We ran r2SCAN shifted to the HSE06 gap on Pr3NbO7 (No. 63) (remark: 4f levels left out) and found that its direct absorption onset at α = 1 μm⁻¹ is 4.65 eV, its calculated absorption edge offset above Eg is 0.36 eV, its direct absorption onset at α = 10 μm⁻¹ is 4.96 eV, its α_direct at λ = 589 nm is 0.00 per μm and its ideal PCE at 0.5 μm absorber thickness (direct transitions only) is 0.0 %.

When Pb3O(BO3)F (No. 57) is calculated with r2SCAN+rVV10 shifted to the HSE06 gap, the direct absorption onset at α = 1 μm⁻¹ is 3.62 eV, the calculated absorption edge offset above Eg is 0.47 eV, the direct absorption onset at α = 10 μm⁻¹ is 4.34 eV, the α_direct at λ = 589 nm is 0.00 per μm and the ideal PCE at 0.5 μm absorber thickness (direct transitions only) is 0.9 %.

We ran r2SCAN shifted to the HSE06 gap on Rb3Gd(BO3)2 (P-3m1) and found that its direct absorption onset at α = 1 μm⁻¹ is 5.49 eV, its calculated absorption edge offset above Eg is 1.13 eV, its direct absorption onset at α = 10 μm⁻¹ is 6.66 eV, its α_direct at λ = 589 nm is 0.00 per μm and its ideal PCE at 0.5 μm absorber thickness (direct transitions only) is 0.0 %.

We ran r2SCAN shifted to the HSE06 gap on Cs2Zn3O4 (No. 72) and found that its direct absorption onset at α = 1 μm⁻¹ is 3.75 eV, its calculated absorption edge offset above Eg is 0.03 eV, its direct absorption onset at α = 10 μm⁻¹ is 4.82 eV, its α_direct at λ = 589 nm is 0.00 per μm and its ideal PCE at 0.5 μm absorber thickness (direct transitions only) is 0.4 %.

When BaMgS2 (No. 129) is calculated with r2SCAN+rVV10 shifted to the HSE06 gap, the direct absorption onset at α = 1 μm⁻¹ is 3.97 eV, the calculated absorption edge offset above Eg is 1.01 eV, the direct absorption onset at α = 10 μm⁻¹ is 4.65 eV, the α_direct at λ = 589 nm is 0.00 per μm and the ideal PCE at 0.5 μm absorber thickness (direct transitions only) is 0.1 %.

When C6H14O9 (No. 15) is calculated with r2SCAN+rVV10 shifted to the HSE06 gap, the direct absorption onset at α = 1 μm⁻¹ is 7.07 eV, the calculated absorption edge offset above Eg is 0.13 eV, the direct absorption onset at α = 10 μm⁻¹ is 7.75 eV, the α_direct at λ = 589 nm is 0.00 per μm and the ideal PCE at 0.5 μm absorber thickness (direct transitions only) is 0.0 %.

We ran r2SCAN shifted to the HSE06 gap on Ca3P4O13 (No. 15) and found that its direct absorption onset at α = 1 μm⁻¹ is 7.99 eV, its calculated absorption edge offset above Eg is 0.76 eV, its direct absorption onset at α = 10 μm⁻¹ is 8.70 eV, its α_direct at λ = 589 nm is 0.00 per μm and its ideal PCE at 0.5 μm absorber thickness (direct transitions only) is 0.0 %.

We ran r2SCAN shifted to the HSE06 gap with spin–orbit coupling on C7H6K3N3O4PbS3 (No. 11) and found that its direct absorption onset at α = 1 μm⁻¹ is 4.29 eV, its calculated absorption edge offset above Eg is 0.03 eV, its direct absorption onset at α = 10 μm⁻¹ is 4.47 eV, its α_direct at λ = 589 nm is 0.00 per μm and its ideal PCE at 0.5 μm absorber thickness (direct transitions only) is 0.0 %.